Calculated properties

DFT-r2SCAN run on Ir8Cr [I4/mmm] finished: average Bader charge of Cr = 1.14 e, average Bader charge of Ir = -0.14 e
r2SCAN+rVV10 run on C18H14FNO3S [P-1] finished: distance to the convex hull = 268 meV per atom, cohesive energy (E_coh) = 5.14 eV/atom, mass density = 1.51 g/cc
DFT-HSE06 run on Si, Ge(Si)–Ni(i) pair (remark: Ge_Si–Ni_i(+1) is lower with its parts further apart; Ge_Si–Ni_i(0) is lower with its parts further apart) finished: (+/0) level relative to the valence band maximum = 0.03 eV, (+/0) level's depth below the conduction band minimum = 1.11 eV
DFT-HSE06 run on MnBa2S4 [I4/mmm] finished: calculated band gap Eg = 0.00 eV
DFT-r2SCAN run on YCrIn5 [P4/mmm] finished: worst-axis ρ0λ = 16.8 ×10⁻¹⁶ Ω m², spin polarization of the current = -13 %
DFT-r2SCAN run on Cu2Zn3Al [Fddd] finished: average Bader charge of Cu = -0.48 e, average Bader charge of Zn = -0.09 e, average Bader charge of Al = 1.25 e
HSE12s run on NiCuPd8Fe [Cm] finished: calculated band gap Eg = 0.00 eV
DFT-r2SCAN run on Na4SbO5 [I4] finished: volume = 12.8 A^3/atom
DFT-HSE06 run on V4TlO8 [Cm] finished: largest sphere-integrated V moment magnitude = 1.47 μB
r2SCAN shifted to the HSE06 gap run on MoIn2Ba3O9 [P-3m1] finished: RI (long-wavelength limit) = 2.15, high-frequency dielectric constant = 4.63, 589 nm refractive index = 2.23, optical birefringence (λ → ∞) = 0.007, birefringence at a wavelength of 589 nm = 0.008, Abbe number = 17
r2SCAN shifted to the HSE06 gap run on K2NaBrF2 [P4/mmm] finished: RI (long-wavelength limit) = 1.53, high-frequency dielectric constant = 2.33, 589 nm refractive index = 1.54, optical birefringence (λ → ∞) = 0.004, birefringence at a wavelength of 589 nm = 0.003, Abbe number = 47
r2SCAN+U run on Au2NiF8 [P2_1/c], 300 K finished: phononic part of the thermal conductivity for heat flow along the crystallographic a axis = 2.7 W/mK, κL,b = 0.95 W/mK, κph ∥ c = 2.1 W/mK
DFT-r2SCAN run on LaHgO2Br [P21/m] finished: volume = 20.5 A^3/atom
DFT-r2SCAN run on (010)-oriented LaP7 surface [P2_1/c], top layer P, then P, P and La finished: occupied surface-state energy referenced to the valence band top = 0.25 eV, mean in-plane tensile surface stress = 0.6 N/m
DFT-r2SCAN run on IrNdBa2O6 [Fm-3m] finished: magnitude of the Ir spin magnetic moment with spin-orbit coupling, excluding 4f moments = 0.77 μB, net spin magnetic moment with spin-orbit coupling, excluding 4f moments = 1.78 μB per formula unit
r2SCAN+rVV10 run on Ba2PH [P2_1/c] finished: C44 = 19.6 GPa, C55 = 19.5 GPa, C66 = 21.6 GPa, C15 = 3.7 GPa, C25 = -4.6 GPa, C35 = 3.2 GPa
PBEsol+U run on CuGd2O4 [I4/mmm], structure from r2SCAN with a Hubbard U correction (remark: on the structure from r²SCAN+U, of the electrons alone, at long wavelengths) finished: n = 2.63, optical birefringence = 0.654
r2SCAN+rVV10 run on amorphous Ge-Se-S-Sb (28 at.% Se, 24 at.% S and 7 at.% Sb, balance Ge) (remark: a learned potential made the glass) finished: harmonic vibrational heat capacity per unit mass at 100 K = 0.237 J/g·K, harmonic vibrational heat capacity per unit mass at 150 K = 0.290 J/g·K, harmonic vibrational heat capacity per unit mass at 200 K = 0.318 J/g·K, harmonic vibrational heat capacity per unit mass at 250 K = 0.333 J/g·K, harmonic vibrational heat capacity per unit mass at 300 K = 0.342 J/g·K, harmonic vibrational heat capacity per unit mass at 400 K = 0.352 J/g·K
r2SCAN+U run on FeIn(BO3)2 [R-3] finished: net magnetic moment μ = 0.00 μ_B/atom
DFT-r2SCAN run on PdCoY3 [C2/m] finished: net magnetic moment μ = 0.00 μ_B/atom
DFT-r2SCAN run on ZnCo4Ta [F-43m] finished: optical reflectivity R at 450 nm = 53 %, optical reflectivity R at 550 nm = 56 %, optical reflectivity R at 633 nm = 59 %, optical reflectivity R at 650 nm = 60 %
DFT-r2SCAN run on Co4IrGa5 [P4/mmm] finished: Co 3d PDOS per atom integrated over occupied states = 8.0, DOS-weighted average of E − EF over occupied Co 3d states = -1.84 eV, Ir 5d PDOS per atom integrated over occupied states = 8.1, DOS-weighted average of E − EF over occupied Ir 5d states = -3.39 eV, Ga 4s PDOS per atom integrated over occupied states = 1.0, DOS-weighted average of E − EF over occupied Ga 4s states = -7.98 eV
DFT-r2SCAN run on YGdO2 [P6_3/mmc] finished: calculated band gap Eg = 0.00 eV
DFT-HSE06 run on MoInK2F6 [Pmmn] finished: calculated band gap Eg = 3.48 eV